{"formula": "Pb4Ni", "sg": "Fmmm", "xc": "PBEsol", "unit-cell volume [Å³]": 535.9, "number of formula units Z": 4, "volume per atom [Å³]": 26.80}
{"formula": "MoN", "sg": "I4/mmm", "xc": "PBE", "unit cell volume (Z = 4) [Å³]": 96.87}
{"formula": "CuK5O2Se", "sg": "P4/mmm", "xc": "HSEsol", "conventional cell volume [Å³]": 237.7, "number of formula units Z": 1}
{"formula": "Ga2ZnSr", "sg": "Cmcm", "xc": "r2SCAN", "unit cell volume (Z = 4) [Å³]": 340.3}
{"formula": "NiCs3F6", "sg": "P-1", "xc": "PBE+U", "cell volume V (Z = 1) [Å³]": 214.7}
{"formula": "GaCdPtLi", "sg": "F-43m", "xc": "LDA", "volume of the unit cell (Z = 4) [Å³]": 241.1}
{"formula": "TaPO5", "sg": "C2/c", "xc": "r2SCAN", "volume of the conventional unit cell (Z = 4) [Å³]": 354.8}
{"formula": "Ga2Rb2As2O", "sg": "C2/m", "xc": "r2SCAN", "cell volume V (Z = 2) [Å³]": 343.3}
{"formula": "TiPaRa2O6", "sg": "Fm-3m", "xc": "r2SCAN", "unit cell volume [Å³]": 626.0, "number of atoms in the cell": 40, "volume per atom [Å³]": 15.65}
{"formula": "Zn4SeTe3", "sg": "R3m", "xc": "PBEsol", "cell volume (hexagonal axes) [Å³]": 636.0, "number of formula units Z": 3}
{"formula": "PtK2P2", "sg": "Cmcm", "xc": "r²SCAN+rVV10", "cell volume [Å³]": 514.2, "number of formula units Z": 4}
{"formula": "BiGa3Pt4Ba2", "sg": "P-4m2", "xc": "r2SCAN", "conventional cell volume [Å³]": 222.6, "number of formula units Z": 1}